First-principles data

## orthorhombic RbBaMnO4 in #62
r2SCAN+U results
electron effective mass me* along the b direction: 1.6 mₑ
electron effective mass along the c axis: 8.3 mₑ
conduction-band effective mass along a: 24 mₑ

## monoclinic Ti(SeO3)2 in #14, N substitutional on O, site 4e at 0.26 0.16 0.17
r2SCAN with HSE06 band edges results
remark: further charges may be stable
ZPL position for electron capture by a center of charge 0: 2.34 eV
dFC (electron capture, initial charge state 0): 1.19 eV
⟨ħω⟩ (e⁻ capture, initial q = 0): 60 meV
lower bound on the electron–phonon coupling strength (Huang–Rhys S) for electron capture at defect charge 0: 19.9
classical barrier for electron capture by multiphonon emission at a center of charge 0: 0.28 eV
emission maximum assuming radiative electron capture by a center of charge 0: 1.15 eV